Computed values

- rhodium orthovanadate (RhVO<sub>4</sub>) in Pnma, #62: r²SCAN volume of the unit cell 288.2 Å³, number of atoms in the cell 24
- SrZn2AsP in I4mm: r²SCAN volume of the unit cell 208.6 Å³, number of atoms in the cell 10
- MgZn<sub>5</sub>S<sub>4</sub>Se<sub>2</sub> in P3m1, #156: PBEsol volume of the unit cell 249.0 Å³, number of formula units Z 1, volume per atom 20.75 Å³
- GdVO4 in I41/amd: PBE0 volume of the unit cell 329.8 Å³, number of formula units Z 4
- NaAgZnSnS<sub>4</sub> in I-4, #82: PBEsol volume of the unit cell 371.2 Å³, number of formula units Z 2
- intermetallic TaFe<sub>2</sub> in P6<sub>3</sub>/mmc, #194: BLYP volume of the unit cell (Z = 4) 161.5 Å³
- NF3 in R3c: r²SCAN+rVV10 volume of the unit cell (hexagonal axes, Z = 6) 329.5 Å³
- Sr<sub>4</sub>GeS<sub>5</sub> in I4, #79: r²SCAN+rVV10 volume of the unit cell 524.6 Å³, number of formula units Z 2
- calcium disulphide (CaS<sub>2</sub>) in Pna2<sub>1</sub>, #33: r²SCAN volume of the unit cell 272.9 Å³, number of atoms in the cell 12
- iron gallium chromium oxide FeGa<sub>2</sub>CrO<sub>6</sub> in Pc, #7: r²SCAN+U volume of the unit cell 196.2 Å³, number of atoms in the cell 20
- thallium indium iodide TlIn<sub>2</sub>I<sub>3</sub> in P2<sub>1</sub>/m, #11: r²SCAN+rVV10 volume of the unit cell (Z = 2) 442.7 Å³, volume per atom 36.89 Å³
- C8H6O2 in P21/c: HSE06+D3(BJ) volume of the unit cell (Z = 2) 329.3 Å³
- rubidium zinc phosphide RbZnP in P6<sub>3</sub>/mmc, #194: r²SCAN+D4 volume of the unit cell (Z = 2) 155.0 Å³
- potassium copper manganese chloride K<sub>2</sub>Cu<sub>2</sub>MnCl<sub>6</sub> in C2/m, #12: r²SCAN+U+rVV10 volume of the unit cell 532.0 Å³, number of formula units Z 2
- HfRhBi in F-43m: r²SCAN volume of the unit cell (12 atoms) 259.6 Å³, volume per atom 21.63 Å³
- ordered GaTe<sub>0.5</sub>Se<sub>0.5</sub> in R3m, #160: PBE+D3(BJ) volume of the unit cell (hexagonal axes, 12 atoms) 326.3 Å³, volume per atom 27.19 Å³
- cesium lithium cadmium telluride CsLiCdTe<sub>2</sub> in I-4m2, #119: r²SCAN+rVV10 volume of the unit cell 333.4 Å³, number of atoms in the cell 10
- LuO2 in P-1: optB88-vdW volume of the unit cell (9 atoms) 113.7 Å³, volume per atom 12.63 Å³
- La2MoN3 in Immm: r²SCAN volume of the unit cell (12 atoms) 190.2 Å³
- titanium copper indium nitride Ti<sub>4</sub>CuInN<sub>2</sub> in P-6m2, #187: r²SCAN+D3(BJ)-ATM+SOC volume of the unit cell 105.6 Å³, number of formula units Z 1, volume per atom 13.20 Å³
- PtCu in Amm2: PBEsol (remark: doubtful) volume of the unit cell (4 atoms) 56.72 Å³, volume per atom 14.18 Å³
- ZrTi3O8 in C222: PBE volume of the unit cell 297.8 Å³, number of formula units Z 2
- Cs3RbCu2P2 in Pm: r²SCAN+SOC volume of the unit cell (8 atoms) 257.5 Å³, volume per atom 32.18 Å³
- In<sub>2</sub>GaPSb<sub>2</sub> in I-4m2, #119: PBEsol volume of the unit cell 352.3 Å³, number of atoms in the cell 12
- tantalum chromium carbide TaCr<sub>2</sub>C in Cmmm, #65: PBEsol volume of the unit cell (8 atoms) 92.80 Å³, volume per atom 11.60 Å³
- gold indium germanide Au<sub>6</sub>InGe in Pmmm, #47: PBEsol volume of the unit cell (8 atoms) 144.1 Å³
- intermetallic TiCo<sub>2</sub>Be in R-3m, #166: r²SCAN volume of the unit cell (hexagonal axes) 410.8 Å³, number of atoms in the cell 36
- hcp nickel in P6<sub>3</sub>/mmc, #194: LDA volume of the unit cell (2 atoms) 20.16 Å³, volume per atom 10.08 Å³
- Sn<sub>2</sub>GeSe<sub>3</sub> in P-3m1, #164: MACE-MPA-0 (machine-learned potential) volume of the unit cell (6 atoms) 155.2 Å³
- corundum-type V2O3 in R-3c: HSE06 volume of the unit cell (hexagonal axes, Z = 6) 301.8 Å³
- CuTi<sub>2</sub>SbO<sub>6</sub> in Cmmm, #65: r²SCAN+rVV10 volume of the unit cell 223.6 Å³, number of atoms in the cell 20, volume per atom 11.18 Å³
- nickel zirconium titanium oxide Ni<sub>2</sub>ZrTiO<sub>6</sub> in R3, #146: rigid-ion Morse (force field) volume of the unit cell (hexagonal axes) 331.4 Å³, number of formula units Z 3